Computed values

Compound & Symmetry & Functional & Result \\
\hline
Ag1 As4 Bi6 O20 & P-1 & r2SCAN & me* (11° from a*) 4.3 m_e; electron mass 10° off the [01−1] direction 8.3 m_e; electron mass 11° off the [011] direction 28 m_e \\
silver zinc gallium sulfide AgZn3GaS5 & C2221 & r2SCAN & net magnetization 0.00 μ_B/atom \\
CaAcZn2 & Fm-3m & r2SCAN & lightness (L*) 83; a* value 0.00; CIE 1976 b* coordinate -8; chroma in the CIE L*a*b* colour space 8 \\
thallium cadmium uranium selenide Tl2CdU2Se6 & C2/m & r²SCAN+rVV10 & 6s orbital population per Tl atom (occupied states) 1.9; centre of gravity of the occupied Tl 6s states with respect to the Fermi energy -5.08 eV; 6p orbital population per Tl atom (occupied states) 0.9; 4d orbital population per Cd atom (occupied states) 10; centre of gravity of the occupied Cd 4d states with respect to the Fermi energy -9.08 eV; 6d orbital population per U atom (occupied states) 2.4 \\